Simulation summary

compound  space group  case  method  remark  result
tetragonal Ca3 Fe2 O6  #139  -  hybrid DFT (HSE06)  -  calculated Eg (direct) 3.71 eV
KAlF4  P4/mmm  -  DFT (r2SCAN)  -  effective mass of electrons 0.56 m₀
In0.125Al0.5625Ga0.3125As/In0.875Al0.125P on In0.875Al0.125P(001)  -  -  HSE06 + spin-orbit coupling  -  CBO (second layer − the first layer) -0.258 eV; VBO (first layer − the second layer) 0.307 eV; calculated band gap Eg of the first layer 1.62 eV; calculated band gap Eg of the second layer 1.67 eV
trigonal O6 Sn1 Sr1 Te1  #149  -  DFT (r2SCAN)  signs depend on the cell's orientation  Pockels coefficient r22 -0.11 pm/V; Pockels coefficient r41 0.02 pm/V
monoclinic Al4 O7 Sr1  #15  -  DFT (r2SCAN)  -  principal component of the electric field gradient at the strontium site 6.68 ×10²¹ V/m²; strontium electric field gradient (EFG) asymmetry parameter 0.71; magnitude of the Sr quadrupole coupling constant 49.3 MHz; highest Sr NQR frequency 7.86 MHz
orthorhombic Bi1 Cs2 O6 V1  #62  temperature: 900, bands: hse06, carriers: electrons, doping: 19  r2SCAN's bands fitted to HSE06's (with spin-orbit coupling)  -  Eg of the adopted band structure in HSE06 with spin-orbit interaction 2.76 eV
monoclinic Br4 O1 Pa1 Tl1  #12  -  r2SCAN+rVV10 shifted to the HSE06 gap  -  real part of the refractive index for E ∥ b at 589 nm 2.04; index of refraction for 589 nm light polarized perpendicular to the bc-plane 2.11; refractive index along the c axis at 589 nm 2.20
monoclinic Hf3 O8 Sr2  #12  H_i center, in the growth limit that most favours this defect  r2SCAN with HSE06 band edges  -  charge-state +1 formation energy (EF at the VB maximum) -2.35 eV; charge-state -1 formation energy (EF at the VB maximum) 6.07 eV
LiLa2AuO2Te2  P-4m2  +1.5% biaxial strain in the (001) plane  r2SCAN+D3(BJ)  -  E(ε) − E(0) 3.589 meV atom⁻¹; average in-plane stress (σxx + σyy)/2 (tensile > 0) 1.765 GPa
MgHgZn3Se5  Imm2  -  WC  -  effective mass of electrons 0.09 m₀
monoclinic Ba3 O20 Si4 Te1 Zn6  #12  electrons as charge carriers  HSE06 + spin-orbit coupling  -  Seebeck coefficient at 600 K and a carrier concentration of 1e+18 cm⁻³ -477 μV K⁻¹; Seebeck coefficient at 600 K and a carrier concentration of 1e+19 cm⁻³ -282 μV K⁻¹; Seebeck coefficient at 600 K and a carrier concentration of 1e+20 cm⁻³ -112 μV K⁻¹
MgNbRhZn  F-43m  -  DFT (r2SCAN)  -  volume-normalized absorption cross section of a small nanosphere in water (400–700 nm) 14 μm²/μm³; volume-normalized absorption cross section of a small nanosphere in water (700–1350 nm) 1.7 μm²/μm³